According to derived from harmonic phonons (r2SCAN+U, with PBEsol+U's Born charges), nickel fluoride (NiF3) (No. 148) has a harmonic heat capacity per volume at 298 K by r2SCAN+U of 3.05 MJ/(m³·K).

At the PBEsol level, GaBP2 (No. 156) (remark: doubtful) shows a mean electronic relative permittivity of 10.50, a mean lattice thermal conductivity at 300 K of 55.92 W/(m K), a lattice thermal conductivity across the c axis at 300 K of 60.82 W/(m K), a lattice thermal conductivity along the c axis at 300 K of 46.10 W/(m K), a mean lattice thermal conductivity at 300 K with a single isotope of each element of 59.25 W/(m K) and a long-wavelength refractive index (mean over directions) of 3.240.

At the PBEsol level, tantalum molybdenum carbide (TaMoC2) (No. 187) shows a formation energy of -0.25 eV/atom.

Experiment gives unstrained La (ccp, Fm-3m) a density of 6.19 g/cm³ (298 K). At the PBEsol level, fcc La (Fm-3m) (+1% biaxial strain in the (001) plane) shows a density of 6.829 g/cm³, a mean distance to the nearest neighbour of 3.619 Å, a shortest distance from La to its first shell of neighbours of 3.619 Å, a longest distance from La to its first shell of neighbours of 3.648 Å and a strain normal to the (001) plane of -0.596 %.

According to LDA, a 2D slab of iron bromide (FeBr2) (bilayer, 0° twist, Br atop Fe) has a density of states within about 0.2 eV of the Fermi level of 1.250 states/eV per atom, a spin polarisation near the Fermi level of -100 % and a largest spin moment on one atom of 3.330 μB.

According to r2SCAN+rVV10, strontium calcium titanium oxide (SrCaTi2O6) (No. 63) has a density of 4.62 g/cm³, an energy above competing phases of 15 meV/atom and a cohesive energy of 6.61 eV/atom.

According to PBE, Zr3Ru (P4/mmm) has a magnetic moment of 0.00 μB/atom.

At the PBE level, ordered PbSi0.5Ge1.5 (No. 156) (under biaxial strain of +3% in the (0001) plane) shows a strain normal to the (0001) plane of -2.031 %.

As measured, NbP2 (C2/m) has a density of 5.392 g/cm³ (X-ray). According to PBEsol, NbP2 (C2/m) has a density of 5.495 g/cm³, a mean distance to the nearest neighbour of 2.448 Å, a lattice constant a of 8.817 Å, a lattice constant b of 3.239 Å, a lattice constant c of 7.491 Å and a β of the conventional cell of 118.9 °.

Measurements on GaTe (C2/m) find a band gap of 1.7 eV (monoclinic). At the HSE06+D3 level, monoclinic GaTe shows a computed band gap of 1.52 eV.

According to PBE, ordered Sn0.25Si0.75 (No. 115) (under biaxial strain of +0.75% in the (001) plane) has a computed band gap of 0.33 eV.

According to r2SCAN+rVV10 with independent particles and HSE06's gap, ZrSeS2 (No. 11) (gap: HSE06, wavelength: 589, thickness: 500) has an electronic permittivity by independent particles of 8.09.

At the BLYP level, magnesium sulfide (MgS) (No. 216) shows a computed band gap of 3.35 eV.

According to LDA, B2 RuAl has a density of states within about 0.4 eV of the Fermi level of 0.731 states/eV per atom.

At the r2SCAN+rVV10 level, Na2PdP2O7 (No. 2) shows a formation energy of -2.07 eV/atom.

At the r2SCAN+rVV10 level, Y3PtTeI2 (No. 160) shows a barrier to sliding of 1.27 meV/Å² and a barrier to sliding, at the harder gap if there are two of 1.27 meV/Å².

According to PBEsol, B2 IrAl (Pm-3m) has a Poisson's ratio (Hill average) of 0.298, a longitudinal speed of sound in a polycrystal of 5.444 km/s, a transverse speed of sound in a polycrystal of 2.922 km/s and an elastic Debye temperature of 409.3 K.

At the PW91 level, TaWSiGe (No. 25) ((1,1) superlattice) shows a volume of 16.3 Å³/atom.

According to r2SCANh, perovskite RbMnF3 (Pm-3m) has a largest atomic moment of 4.25 μB, a magnetisation of 0.00 T and a lead of parallel spins over the best other order of -36 meV per magnetic atom.

When CuGaS2 (chalcopyrite, I-42d) is measured, the band gap is 2.38 eV (298 K). At the HSE06 level, CuAu-ordered CuGaS2 shows a computed least direct gap of 1.74 eV.

At the PBEsol level, niobium molybdenum boride (Nb2MoB6) (No. 166) shows a computed band gap of 0.00 eV.

Measurements on GaS (β) find a band gap of 2.5 eV (indirect). According to revTPSS, gallium sulfide (GaS) (No. 216) has a computed band gap of 0.00 eV.

At the PBEsol+D3(BJ) level, Ga3SbPAs (No. 25) ((1,1) superlattice) shows an electron effective mass of 0.04 m_e.

At the PBEsol, Reuss's bound at 300 K level, intermetallic Zr5CdPb3 (No. 193) shows a Reuss bulk modulus at 300 K by PBEsol of 103.8 GPa.